AgCuO2 (C2/m), interstitial H | r²SCAN with HSE06 band edges | (+1/0) thermodynamic transition level above the valence band edge: 0.82 eV | (+1/0) thermodynamic transition level below the conduction band edge: 0.07 eV
vacancy-ordered double perovskite Cs2I6Pt, mobile holes (h⁺) | r²SCAN + SOC (remark: The undoped crystal's own electrons and holes change the coefficient by 10 μV/K or more up to 10¹⁹ per cm³ at 600 K and up to 10²⁰ at 900 K, and the second set's often at heavier doping and lower temperature too. Those values, of which some even have their sign reversed, hang on the gap, and on giving electrons and holes the same relaxation time. r2SCAN usually makes a gap too narrow. HSE06 gives these bands a gap of 1.04 eV) | thermopower at 900 K for a doping level of 1e+18 cm⁻³: -191 μV/K | thermopower at 900 K for a doping level of 1e+19 cm⁻³: -37 μV/K | thermopower at 900 K for a doping level of 1e+20 cm⁻³: 331 μV/K | thermopower at 900 K for a doping level of 1e+21 cm⁻³: 178 μV/K
GaMgRh2 (P4/mmm, tetragonal) | r2SCAN | interband contribution to ε_2 at 0.5 eV: 16 | interband contribution to ε_2 at 0.75 eV: 19 | interband contribution to ε_2 at 1 eV: 19 | interband contribution to ε_2 at 1.25 eV: 16 | interband contribution to ε_2 at 1.5 eV: 17 | interband contribution to ε_2 at 2 eV: 16
Ir2Mg6Pd (P-3m1, trigonal) | r2SCAN | (ρλ)_max (worst transport axis): 24.6 ×10⁻¹⁶ Ω m²
S2SnY3 (P-3m1, trigonal) | r2SCAN | bare Drude plasma energy: 3.85 eV | lowest principal unscreened plasma frequency: 2.04 eV | lowest-energy plasmon: 16.26 eV | localized surface plasmon resonance quality factor −ε_1/ε_2 at 633 nm: 0.32 | solar absorptance at zero transmittance: 43 % | light transmittance τ_v of a 10 nm layer: 50 %
HfTiN2O (I4mm) | MACE-MPA-0 (machine-learned potential) | elastic tensor component C44: 22.85 GPa | polycrystalline Poisson's ratio ν (Hill average): 0.366 | polycrystalline longitudinal sound velocity: 5.677 km s⁻¹ | polycrystalline shear wave velocity: 2.613 km s⁻¹ | Debye temperature from elastic constants: 348.3 K
CsTbP4O12 (P21), (10-1) surface, ending in half a plane of O over 2 O, half a plane of O and TbP, from the bulk band edges | HSE06 (remark: 4f levels left out) | surface electron affinity: 2.10 eV
Pd2P (Fm-3m), (111) surface, 13.0 Å film | AM05 | work function Φ: 4.28 eV
orthorhombic BaTiO3(010)/InS(010) heterojunction | r²SCAN+rVV10 with HSE06 band edges | valence band step from the substrate to the film: -2.38 eV | conduction band step from the substrate to the film: -0.756 eV
HfTe2 (P63mc, hexagonal) | r²SCAN+rVV10 | plasma energy: 1.03 eV | rms electron group velocity at E_F: 2.96 ×10⁵ m/s | ρ_0 × λ: 161 ×10⁻¹⁶ Ω m² | minimum plasma frequency: 0.23 eV | Drude plasma energy (maximum over directions): 1.26 eV | ρ × λ (best axis): 110 ×10⁻¹⁶ Ω m²
ordered Cs0.25Rb0.75Hg (P1, triclinic) | PET-MAD-S 1.6 (machine-learned potential) | G_Hill: 4.95 GPa | Hill Young's modulus E_H: 12.54 GPa | maximum zone-centre vibrational frequency of the computational cell: 75.94 cm^-1 | polycrystalline Poisson's ratio ν (Hill average): 0.265 | polycrystalline longitudinal sound velocity: 1.638 km s⁻¹ | polycrystalline shear wave velocity: 0.926 km s⁻¹
AgBiP2S6 (P-1, triclinic) | r²SCAN+D4 | E_f: -0.36 eV per atom
CaOBr2 (Cm) | r²SCAN shifted to the HSE06 gap | refractive index at 589 nm for light polarized along b: 1.74 | refractive index n at 20° from [100] (λ = 589 nm): 1.76 | n(589 nm) at 42° from c: 2.31
GaNbO4 (P2/c) | r2SCAN | K_0: 214 GPa
Br8KPu2Sn (P2/m, monoclinic) | r²SCAN+rVV10 | DOS(E_F) (with SOC): 0.75 per eV per atom
CaAu (Cmcm) | PBEsol + SOC | electron–phonon coupling constant λ: 0.36 | percentage of the electron-phonon coupling constant λ from the three lowest branches: 39 % | SC transition temperature (Tc): 0.00 K | T_c^aniso: 0.00 K | phonon-enhanced Sommerfeld coefficient: 5.0 mJ/(K² mol of formula units) | spin-summed density of states at the Fermi energy: 0.78 per eV per atom
AuGa2IrLa (P4/nmm, tetragonal) | MACE-MPA-0 (machine-learned potential) | mean atomic volume: 20.5 Å^3/atom
B3InN4 (P3m1, trigonal) | MACE-MPA-0 (machine-learned potential) (remark: doubtful: it relaxed to a cell whose proportions differ from the given one's by over 8%) | elastic tensor component C44: 73.06 GPa | polycrystalline Poisson's ratio ν (Hill average): 0.275 | polycrystalline longitudinal sound velocity: 8.440 km s⁻¹ | polycrystalline shear wave velocity: 4.705 km s⁻¹ | Debye temperature from elastic constants: 776.5 K
FGaMoO4 (P4/nmm, tetragonal), electron transport | HSE06 + SOC | thermopower at 300 K for a doping level of 1e+18 cm⁻³: -629 μV/K | thermopower at 300 K for a doping level of 1e+19 cm⁻³: -431 μV/K | thermopower at 300 K for a doping level of 1e+20 cm⁻³: -238 μV/K | thermopower at 300 K for a doping level of 1e+21 cm⁻³: -76 μV/K
ordered Mg3Ga0.5Al0.5 (P4/mmm, tetragonal) | OFR2 | mean atomic volume: 19.9 Å^3/atom
Au2Mn (I4/mmm) | r2SCAN | mean atomic volume: 16.7 Å^3/atom
ordered Mg0.5Zn2.5Rh2 (C2/m, monoclinic) | r2SCAN | number of electrons in occupied 4d states per Rh atom: 8.8 | E_F-referenced center of mass of the occupied Rh 4d partial DOS: -2.15 eV | number of electrons in occupied 3d states per Zn atom: 10 | E_F-referenced center of mass of the occupied Zn 3d partial DOS: -7.16 eV
Sc3Si5 (Fdd2, orthorhombic) | r2SCAN | K_0: 96 GPa
NaZn3GaSe5 (P213) | r²SCAN+rVV10 | K_0: 48 GPa